Simulation summary

At the MACE-MPA-0 (machine-learned potential) level, CrOF2 [P4/mmm] (remark: not the ground state) shows a volume of 13.8 Å³/atom.
At the r2SCAN meta-GGA level, Mg3Zr4 [P6_3/m] shows a wavelength (dip in reflectance) of 620 nm and a reflectance (dip in reflectance) of 55 %.
According to TM, LaNiRuSi2 [I-4m2] has a density of states within about 0.2 eV of the Fermi level of 0.524 states/eV per atom.
At the r²SCAN+rVV10 level, NbIr(100) (P4/mmm) on Ho2O2Se(01-11) (P-3m1) shows a shortest distance across of 2.08 Å and an interface dipole of 1.14 eV.
At the r2SCAN meta-GGA level, the (100) surface of Sn3Ge [P-4m2] (ending in 2 Sn over SnGe and, on the other side, ending in SnGe over 2 Sn) shows a mean surface energy of 0.79 J/m² and a mean tensile surface stress averaged over directions of 0.0 N/m.
According to r²SCAN with HSE06 band edges, Cl on the F site in ZnPdF6 [R-3] has a unpaired electrons (charge +1) of 1 and a unpaired electrons (charge 0) of 0.00.
At the r²SCAN+rVV10 level, Co2AlSi2(01-11) (P-3m1) on LiAlSi(100) (F-43m) (remark: this method failed a lab check: work of separation) shows a work of separation of 2.46 J/m².
At the r2SCAN meta-GGA level, PdPt5B2 [Immm] shows a formation energy of -0.22 eV/atom.
According to r²SCAN+rVV10, from the Fermi surface, TlPb3Se4 [Pm-3m] has a mean plasma frequency of 2.22 eV.
According to HSE06 with spin–orbit coupling, electron carriers in LiBNH5 [Pbca] has a highest power factor over relaxation time (300 K) of 3.1 ×10¹⁰ W/(m K² s), a highest power factor over relaxation time (600 K) of 9.1 ×10¹⁰ W/(m K² s) and a highest power factor over relaxation time (900 K) of 16 ×10¹⁰ W/(m K² s).
At the r²SCAN with HSE06 band edges level, 6H-SiC(0001) covered by Pt2Si (remark: this method failed its lab check) shows an electron barrier of 1.52 eV and a hole barrier of 1.39 eV. In the lab, Pt2Si on SiC (α) shows a Schottky barrier for electrons of 1.26 eV (n-type, polycrystalline silicide contact).
According to r2SCAN meta-GGA, Cu2Au6Zn [P4_2/mnm] has a permittivity at 633 nm (ε1) of -12 and a permittivity at 633 nm (ε2) of 4.9.
At the HSE06 hybrid DFT level, La2SnO2 [I4/mmm] shows a volume of 23.9 Å³/atom.
At the r²SCAN+rVV10 level, Ba3SrPt [C2/m] shows an electrons per atom (filled shells, Ba 5p) of 6.0, a band centre from the Fermi level (filled shells, Ba 5p) of -14.35 eV, an electrons per atom (filled shells, Pt 5d) of 9.5 and a band centre from the Fermi level (filled shells, Pt 5d) of -3.15 eV.
At the HSE06 hybrid DFT level, antiperovskite Nd3TlC (remark: 4f levels left out) shows a computed band gap of 0.00 eV.
At the PET-OMAD-S (machine-learned potential) level, Ru3AsP [P3m1] (superlattice with 3/3 periodicity) shows a volume of 14.3 Å³/atom.
At the r2SCAN meta-GGA level, CuMnCrO4(110) [Imma] (terminated by MnCrO2 over 2 O, from the bulk band edges) shows a surface ionization energy of 5.07 eV.
According to r2SCAN meta-GGA, BiPt3O8 [P6_3mc] (evaluated at temperature T = 600 K) has a frequency below which heat is carried in 100 nm grains (50%) of 65 cm-1 and a frequency below which heat is carried in 100 nm grains (90%) of 200 cm-1.
At the HSE06 hybrid DFT level, RbYZnTe3 [Cmcm] shows a formation energy of -1.28 eV/atom.
According to r²SCAN+rVV10, TeO2(110) (P4_12_12) on LaVO4(001) (P2_1/c) has a work of separation of 0.67 J/m², a shortest distance across of 2.37 Å and an interface dipole of -0.87 eV.
According to GGA-PBEsol, WPt5Al4 [P4/mmm] has a lowest optical phonon at the zone centre (negative if imaginary) of 34.32 cm⁻¹.
According to r2SCAN meta-GGA, BaAgRu2O8 [C2/m] has a volume of 16.8 Å³/atom.
At the r2SCAN meta-GGA level, PdAgCuO4 [Imma] shows a volume of 11.8 Å³/atom.
At the r2SCAN meta-GGA level, Pd8CuGa2 [Immm] shows a states at the Fermi level per eV per atom of its element (Pd 4d) of 0.51, a states at the Fermi level per eV per atom of its element (Cu 3d) of 0.27, a states at the Fermi level per eV per atom of its element (Ga 4s) of 0.095 and a states at the Fermi level per eV per atom of its element (Ga 4p) of 0.33.